- monoclinic Ca11Mn2N10 (Cm, no. 8): r2SCAN and HSE06 (remark: signs depend on the cell's orientation) d11 5.2 pC/N, d12 5.6 pC/N, d13 -2.1 pC/N, d15 11.1 pC/N, d24 66.3 pC/N, d26 50.8 pC/N
- trigonal ordered Ga0.5Al0.5Te0.5S0.5 (P3m1, no. 156): r2SCAN+rVV10 and r2SCAN piezoelectric stress coefficient e_33 maximized over crystal orientation 0.19 C/m2, max. longitudinal piezo coefficient d 3.5 pC/N, largest shear piezoelectric strain coefficient 6.8 pC/N, magnitude of the hydrostatic piezoelectric coefficient d_h 1.7 pC/N, max. longitudinal piezo voltage constant g 42.8 mV m/N, maximum k_t² 0.4 %
- orthorhombic Cs2MnTiSe4 (Fddd, no. 70), at 300 K: r2SCAN+rVV10 median speed of the phonons responsible for heat conduction along the easiest heat-flow direction 1.5 km/s, median lifetime of phonons carrying heat along the best-conducting direction 2.5 ps
- triclinic C14H14N4O6 (P-1, no. 2): r2SCAN+rVV10 shifted to the HSE06 gap refractive index (589 nm, 53° from c) 1.54, refractive index for 589 nm light polarised at an angle of 41° to the a-axis 1.93, refractive index for 589 nm light polarised at an angle of 33° to the b-axis 2.21
- hexagonal ZrAgIn (P63/mmc, no. 194): DFT-r2SCAN shortest Ag–In bond length 2.75 angstrom, NN Zr–Zr separation 3.12 angstrom
- rhombohedral In3SnO6 (R-3, no. 148): DFT-r2SCAN (remark: may be too low, without LO-TO splitting) highest phonon frequency ω_max 587 cm^-1
- tetragonal BaZrN2 (P4/nmm, no. 129): perturbation theory (r2SCAN) optical dielectric constant (AMSET input) 6.8
- rhombohedral W2Mn3Co (R-3m, no. 166): DFT-r2SCAN paramagnetic Curie–Weiss temperature -1570 K
- cubic SrZn2In (F-43m, no. 216): DFT-HSE06 (remark: without LO-TO splitting) ω_max(Γ) 160 cm^-1
- InGaP2S8 (P222): r2SCAN+rVV10 and r2SCAN electron Fröhlich parameter α_e 2.73, hole Fröhlich parameter α_h 1.77, hole polaron binding energy 61 meV, polaron-renormalized hole effective mass 2.0 m_0, mean longitudinal optical phonon energy 34 meV
- tetragonal GdNi2As2 (I4/mmm, no. 139): DFT-r2SCAN gadolinium 5d occupation number per atom 2.3, gadolinium 4f occupation number per atom 7.1, normalized first moment of the occupied Gd 4f projected density of states about E_F -5.68 eV, nickel 3d occupation number per atom 8.9, normalized first moment of the occupied Ni 3d projected density of states about E_F -2.20 eV, arsenic 4s occupation number per atom 1.6
- cubic Sr3Rh4Si4 (I-43m, no. 217): DFT-r2SCAN shortest Rh–Si bond length 2.36 angstrom, shortest Sr–Si bond length 3.09 angstrom
- orthorhombic Tl2SrThCl8 (Pmmm, no. 47): r2SCAN+rVV10 b-axis hole effective mass 0.74 m_0, hole effective mass along the a axis 1.5 m_0, hole effective mass along the c axis 3.4 m_0
- Pd2SbTe3 (P-3m1): DFT-r2SCAN bulk modulus 59 GPa
- tetragonal NaZn2GaTe4 (I-42m, no. 121): AMSET without the carriers' screening of phonons (r2SCAN's bands fitted to HSE06's, with spin-orbit coupling) AMSET-calculated hole mobility μ_h at 300 K 34 cm²/(V s), p-type Seebeck coefficient S (10¹⁹ cm⁻³, 300 K, AMSET) 293 μV/K, AMSET hole mobility along the second-best axis at 300 K 30 cm²/(V s), polar optical phonon scattering rate of holes in the pure crystal at 300 K 68.0 per ps, polar optical phonon (POP) fraction of intrinsic hole scattering at 300 K 91 %, AMSET electrical conductivity at 300 K for a hole concentration of 10¹⁹ cm⁻³ 39 S/cm
- cubic Sc6Ru7Al16 (Fm-3m, no. 225): DFT-r2SCAN mean on-site force constant Φ_ii of Sc 103 N/m, mean on-site force constant Φ_ii of Ru 177 N/m, mean on-site force constant Φ_ii of Al 139 N/m
- ZrSeS (P3m1), on the r2SCAN+rVV10 structure: HSE06 with spin-orbit coupling calculated lowest direct bandgap 1.91 eV
- orthorhombic YZrSi2 (Amm2, no. 38): DFT-r2SCAN ħω_p 3.23 eV, RMS Fermi velocity 4.57 ×10⁵ m/s, figure of merit ρ_0λ 22.0 ×10⁻¹⁶ Ω m², min. plasma freq. 2.32 eV, largest principal plasma frequency 4.35 eV, ρλ along the most favorable axis 12.3 ×10⁻¹⁶ Ω m²
- Ama2 Sr2SnS4(100) on F-43m SiC(110): r2SCAN+rVV10 ideal work of separation 0.83 J/m², minimum interfacial distance 2.19 angstrom, interface dipole (ID) -1.82 eV
- LaS(100) (Fm-3m)/NdB6(111) (Pm-3m): r2SCAN+rVV10 ideal work of separation 1.17 J/m², minimum interfacial distance 2.68 angstrom, work function difference (LaS minus NdB6) -2.17 eV
- Sc3VO6 (R-3): DFT-HSE06 size of the largest magnetic moment inside any vanadium atomic sphere 1.56 μB
- O3-NaScO2 (R-3m, no. 166): DFT-r2SCAN average Na vibrational frequency ω_av 217 cm^-1, average Sc vibrational frequency ω_av 291 cm^-1, average O vibrational frequency ω_av 411 cm^-1
- cubic Nb3Al2C (P4132, no. 213): r2SCAN+DMFT at 600 K with a fixed double counting, paramagnetic paramagnetic DMFT band gap 0.0 eV, mass renormalisation factor within DMFT 1.10, DMFT electronic specific heat coefficient per formula unit 3.8 mJ/(mol K²), maximum DMFT instantaneous local moment √⟨m_z²⟩ 1.68 μB, maximum persistent local magnetic moment along one axis in the paramagnetic state (DMFT) 0.00 μB
- triclinic C8H21NO4S (P-1, no. 2): r2SCAN+rVV10 S quadrupolar coupling constant C_Q (absolute value) 8.85 MHz, highest nuclear quadrupole resonance frequency of sulfur 4.44 MHz
- La5O2NS4 (C2/m), Zr on La's site, site 4i at 0.08 0 0.59: DFT-HSE06 E(0/+) - E_VBM 1.91 eV, donor ionization energy (0/+) 0.36 eV, acceptor ionization energy (−/0) 2.24 eV, E_CBM - E(−/0) 0.03 eV
- KAuSe (Cmcm): r2SCAN+rVV10 energy above the ground-state hull 0.0 meV atom⁻¹, cohesive energy E_c 3.28 eV per atom, mass density 6.11 g/cc, heat of formation with spin-orbit effects included -0.788 eV per atom
- trigonal LiPbPuBr6 (P-31c, no. 163): r2SCAN+U energy above the ground-state hull 19 meV atom⁻¹, mass density 5.28 g/cc
- monoclinic LaAs2P3 (P21/m, no. 11), electrons in the conduction band: HSE06 + SOC Seebeck coefficient S at T = 900 K and doping concentration 1e+19 cm⁻³ -24 μV/K, Seebeck coefficient S at T = 900 K and doping concentration 1e+20 cm⁻³ -132 μV/K, Seebeck coefficient S at T = 900 K and doping concentration 1e+21 cm⁻³ -78 μV/K
- Tl(0001) on a La-terminated La2SiO5(010) substrate: r2SCAN+rVV10 with HSE06 band edges barrier height Φ_Bn 2.27 eV
- rhombohedral K3CePa3Se8 (R-3m, no. 166): r2SCAN+rVV10 avg. Bader charge (K) 0.80 e, avg. Bader charge (Ce) 1.75 e, avg. Bader charge (Pa) 1.97 e, avg. Bader charge (Se) -1.26 e
- Zr2Cu2Sn (P4/mbm): DFT-r2SCAN avg. Bader charge (Zr) 1.45 e, avg. Bader charge (Cu) -1.10 e, avg. Bader charge (Sn) -0.70 e
- monoclinic Na2AcPaSe4 (P2/m, no. 10): r2SCAN+rVV10 shortest Pa–Se bond length 2.95 angstrom, shortest Na–Se bond length 2.99 angstrom, shortest Ac–Se bond length 3.08 angstrom